Calculated properties

CoCu (R-3m) by r2SCAN meta-GGA (remark: other calculations of this phase find no net moment) -> total magnetic moment 1.76 μB per formula unit
NbNiAs$_{2}$ (Pnma, no. 62) by r2SCAN meta-GGA -> net magnetic moment 0.00 μB per formula unit
Sr$_{6}$CaH$_{12}$ (R$\bar{3}$, no. 148) by r2SCAN meta-GGA -> net moment per formula unit 1.39 μB
NaSn$_{3}$Ge$_{2}$ (P$\bar{4}$2$_{1}$m, no. 113) by r2SCAN meta-GGA -> total magnetic moment per formula unit 0.00 μB
MnAs$_{2}$O$_{6}$ (P$\bar{3}$1m, no. 162) by r²SCAN+U -> net moment m per formula unit 0.00 Bohr magnetons
CuAlS$_{2}$ (copper aluminum sulfide) (P4$_{1}$2$_{1}$2, no. 92) by HSE06 hybrid DFT -> total spin moment per formula unit 0.00 μB
LiMnNbO$_{4}$ (P4$_{3}$22, no. 95) by PBE0 (remark: another spin order may be lower) -> total magnetic moment per formula unit 5.00 μB
CsGa$_{3}$As$_{2}$Se$_{2}$ (I$\bar{4}$m2, no. 119) by r²SCAN+rVV10 -> net magnetic moment 0.00 μB/formula unit